DFT results

rVV10 predicts that C₆H₁₂N₃OP in R3m, rhombohedral has a conventional cell volume (hexagonal axes) of 538.2 Å³ and a number of atoms in the cell of 69.

DFT-r2SCAN predicts that InAlBSb3 in Cm has a conventional cell volume (12 atoms) of 322.9 Å³.

DFT-PBEsol predicts that LaPdNiGe₂ in P4/nmm, tetragonal has a conventional cell volume (Z = 2) of 176.2 Å³.

DFT-r2SCAN gives Al₄TeSe₅ in C2, monoclinic a conventional cell volume of 431.4 Å³, a number of formula units Z of 2 and a volume per atom of 21.57 Å³.